Zn$_2$SSe (F$\bar{4}$3m) was studied in Stillinger-Weber (force field), where its volume of the conventional unit cell equals 1372 Å³ and its number of formula units Z equals 16.

CuAu-ordered AlInAs$_2$ (P$\bar{4}$m2) was studied in DFT (PBE), where its cell volume V equals 105.4 Å³ and its number of atoms in the cell equals 4.